Electrons in orthorhombic GeS in Pnma was studied in PBEsol on HSE06 bands with spin–orbit coupling, where its μ$_{drift}$ (∥ a, 300 K) equals 38 cm² V⁻¹ s⁻¹, its drift mobility along the b axis at room temperature equals 46 cm² V⁻¹ s⁻¹ and its drift mobility μ$_c$ along c at room temperature equals 58 cm² V⁻¹ s⁻¹.